Compound	Symmetry	Method	Remark	Result
rhombohedral Ti$_6$N$_7$	R-3	DFT-r2SCAN	-	net moment 0.00 μB per formula unit
CaCuGe2O6	C2/c	r2SCAN+rVV10	-	total magnetic moment 0.00 μB per formula unit
hexagonal FeMnLa$_3$S$_7$	P6$_3$	DFT-r2SCAN	-	net magnetic moment 0.00 μB/formula unit
CoAg	P-6m2	DFT (LDA)	another spin order may be lower	net moment 1.67 μB per formula unit
tetragonal CuPdMnGe	I4$_1$/amd	DFT-PBE	another spin order may be lower	total spin moment per formula unit 2.85 μB
tetragonal CdCs$_2$GeSe$_4$	I-42m	HSE06+D3	-	total magnetic moment 0.00 μB/formula unit
rhombohedral Lu$_2$O$_3$ (lutetia)	R-3c	DFT-r2SCAN	-	magnetic moment 0.00 μB per formula unit
orthorhombic FeAs$_2$ (iron diarsenide)	Pnnm	DFT-r2SCAN	-	magnetic moment 0.00 μB per formula unit
monoclinic TaZr$_2$Te$_6$	C2/m	DFT-r2SCAN	-	magnetic moment 0.00 μB per formula unit
rhombohedral SnCaLi$_2$GeTe$_3$Se	R3m	HSEsol	-	magnetic moment per formula unit 0.00 μB
rhombohedral InCsO$_2$	R-3m	DFT-r2SCAN	-	net magnetic moment 0.00 μB/formula unit
tetragonal Al$_2$Ir$_2$MnTi$_2$Mg	P-4m2	DFT-r2SCAN	-	magnetic moment 0.00 μB/formula unit
CoFeTe2	Imm2, orthorhombic	DFT-PBEsol	another spin order may be lower	total magnetic moment 1.53 μB/formula unit
hexagonal Be$_2$MoC$_2$	P6$_3$/mmc	DFT-r2SCAN	-	total spin moment per formula unit 0.00 μB
orthorhombic ZnPtCa$_2$	Amm2	DFT-r2SCAN	-	total magnetic moment 0.00 μB/formula unit
orthorhombic CrBa$_3$O$_6$	Cmc2$_1$	r2SCAN+U	-	total spin moment 0.00 μB/formula unit